With r²SCAN+U, we obtain for Ca<sub>4</sub>Mn<sub>3</sub>O<sub>7</sub> (R3) a lowest energy among non-FM spin configurations, referenced to FM of -13 meV per magnetic atom. With DFT-r2SCAN, we obtain for CaCu5-type ThFe<sub>5</sub> a lowest energy among non-FM spin configurations, referenced to FM of 132 meV per magnetic atom. Calculations on CsV<sub>3</sub>Bi<sub>4</sub>Se (P6/mmm) with DFT-r2SCAN (remark: the magnetic order is undecided) yield a lowest energy among non-FM spin configurations, referenced to FM of -158 meV per magnetic atom.